With HSE, we obtain for n-type carriers in As1 O1 Ru1 Tb1 (space group P4/nmm) a S at carrier concentration 1e+18 cm⁻³ and T = 300 K of 2 uV/K, a S at carrier concentration 1e+19 cm⁻³ and T = 300 K of 2 uV/K, a S at carrier concentration 1e+20 cm⁻³ and T = 300 K of 3 uV/K and a S at carrier concentration 1e+21 cm⁻³ and T = 300 K of 3 uV/K.

Calculations on TaN (11-20) (P-62m)/tetragonal Nb5Te4 (110) with r2SCAN+rVV10 yield a shortest interfacial contact distance of 2.12 Å.

Calculations on O13 Sr5 V3 (space group P6_3/m) with r²SCAN yield a temperature derivative of thermal pressure in the a direction at room temperature of 2.4 MPa/K, a ∂P_b/∂T at constant strain at room temperature of 2.4 MPa/K and a ∂P_c/∂T at constant strain at room temperature of 2.4 MPa/K.

With r2SCAN+rVV10 shifted to the HSE06 gap, we obtain for Ba1 C2 F2 O6 Pb2 (space group R-3m) a long-wavelength index of refraction of 1.91, a high-frequency relative permittivity of 3.65, a real part of the complex refractive index at 589 nm of 1.95, a long-wavelength Δn of 0.176, a birefringence at a wavelength of 589 nm of 0.195 and an Abbe number V_d of 32.

Calculations on B2 Na1 Pt6 Sr1 (space group P6/mmm) with r²SCAN yield a N(E_F) including spin-orbit coupling of 0.30 per eV per atom.

With r²SCAN, we obtain for Cu4 K1 Se3 (space group P4/mmm) a volume of 19.4 Å^3/atom.

With r2SCAN+rVV10, we obtain for Ac1 Cl6 Fr2 Na1 (space group Fm-3m) a formation energy relative to the convex hull of 28 meV per atom, a ρ of 4.41 g cm⁻³ and a formation energy E_f calculated with spin–orbit coupling (SOC) of -2.508 eV/atom.

With r²SCAN, we obtain for In2 Li2 S6 Si1 (space group Cc) (remark: signs depend on the cell's orientation) an e11 component of the piezoelectric stress tensor of 0.17 C/m², an e12 component of the piezoelectric stress tensor of -0.04 C/m², an e13 component of the piezoelectric stress tensor of -0.06 C/m², an e15 component of the piezoelectric stress tensor of 0.08 C/m², an e24 component of the piezoelectric stress tensor of 0.16 C/m² and an e26 component of the piezoelectric stress tensor of -0.16 C/m².

Calculations on Pd2 Ti4 Zn5 (space group P2/m) with r²SCAN yield a volume of 15.4 Å^3/atom.

With r2SCAN+rVV10, we obtain for Pr(ClO3)3·2H2O (space group P2_12_12_1) a minimum hydrogen–oxygen bond distance d_min of 0.97 Å, a minimum chlorine–oxygen bond distance d_min of 1.47 Å and a minimum praseodymium–oxygen bond distance d_min of 2.46 Å.

Calculations on Rh2 S3 (space group Pbcn) with r²SCAN yield a root-mean-square displacement of rhodium atoms along a at 298 K of 0.057 Å, an RMS atomic displacement (Rh, b axis, 298 K) of 0.055 Å, a u_rms,∥c(Rh, 298 K) of 0.057 Å, a root-mean-square displacement of sulfur atoms along a at 298 K of 0.063 Å, an RMS atomic displacement (S, b axis, 298 K) of 0.061 Å and a u_rms,∥c(S, 298 K) of 0.063 Å.

With r2SCAN+rVV10, we obtain for C14H12CdN6O6 (space group P2_1/c) an electron effective mass of 4.10 m0.